Calculated properties

| compound | space group | functional | result |
|---|---|---|---|
| TaVMo3 | Cmcm | r2SCAN | unscreened plasma energy of free electrons 6.78 eV; least unscreened plasma energy over polarisations 6.13 eV; lowest plasmon 11.17 eV; plasmonic quality −ε1/ε2 at 633 nm 0.06; sunlight absorbed by an opaque piece 33 %; daylight through a 10 nm film 14 % |
| TbPd2Ge2 | I4/mmm | r2SCAN | unscreened plasma energy of free electrons 5.51 eV; least unscreened plasma energy over polarisations 4.65 eV; lowest plasmon 14.92 eV; plasmonic quality −ε1/ε2 at 633 nm 0.43; sunlight absorbed by an opaque piece 41 %; daylight through a 10 nm film 46 % |
| Ta5Nb4In2 | C2/m | r2SCAN | unscreened plasma energy of free electrons 3.58 eV; least unscreened plasma energy over polarisations 2.32 eV; lowest plasmon 20.06 eV; plasmonic quality −ε1/ε2 at 633 nm 0.07; sunlight absorbed by an opaque piece 39 %; daylight through a 10 nm film 21 % |
| HfCu4Sn | F-43m | r2SCAN | unscreened plasma energy of free electrons 3.96 eV; lowest plasmon 15.18 eV; plasmonic quality −ε1/ε2 at 633 nm 0.59; sunlight absorbed by an opaque piece 33 %; daylight through a 10 nm film 16 %; mean interband ε2 from 800 to 2500 nm 50 |
| Ta3Cr8Ga | P3m1 | r2SCAN | unscreened plasma energy of free electrons 2.80 eV; least unscreened plasma energy over polarisations 2.37 eV; lowest plasmon 21.19 eV; sunlight absorbed by an opaque piece 38 %; daylight through a 10 nm film 12 %; width of hyperbolic range 0.00 eV |
| CaAuIn | P-6m2 | r2SCAN | unscreened plasma energy of free electrons 5.47 eV; least unscreened plasma energy over polarisations 5.23 eV; lowest plasmon 2.08 eV; width of clear window above plasmon 0.00 eV; plasmonic quality −ε1/ε2 at 633 nm 1.1; sunlight absorbed by an opaque piece 34 % |
| Ti3Cu2 | I4/mmm | r2SCAN | unscreened plasma energy of free electrons 3.81 eV; least unscreened plasma energy over polarisations 2.93 eV; lowest plasmon 15.59 eV; sunlight absorbed by an opaque piece 42 %; daylight through a 10 nm film 21 %; width of hyperbolic range 0.00 eV |
| Ag3Au4Ge | I4/mmm | r2SCAN | unscreened plasma energy of free electrons 6.26 eV; least unscreened plasma energy over polarisations 5.48 eV; plasmonic quality −ε1/ε2 at 633 nm 0.89; sunlight absorbed by an opaque piece 26 %; daylight through a 10 nm film 26 %; width of hyperbolic range 0.00 eV |